Simulation summary

Q: What does DFT-r2SCAN give for beta-Sn₂P₂O₇ (space group #2)?
A: The compression modulus is 17 GPa.

Task: estimate the r²SCAN with spin–orbit coupling result for monoclinic CaYAgSe₃ (space group #11) (remark: The undoped crystal's own electrons and holes change the coefficient by 10 μV/K or more up to 10¹⁸ per cm³ at 900 K, and the second set's often at heavier doping and lower temperature too. Those values hang on the gap, and on giving electrons and holes the same relaxation time. r2SCAN usually makes a gap too narrow. HSE06 gives these bands a gap of 1.52 eV).
Answer: Seebeck coefficient at zero doping and T = 600 K -301 uV/K and Seebeck coefficient at zero doping and T = 900 K -244 uV/K

Task: estimate the r²SCAN+rVV10 result for a-AlPO (atomic ratio Al:P:O = 16.7:16.7:66.7) (remark: a learned potential made the glass).
Answer: optical dielectric constant 2.31 and static dielectric constant κ 4.80

Task: estimate the DFT-r2SCAN result for Li2CrS3 (space group C2/c).
Answer: ΔE_f -1.1 eV atom⁻¹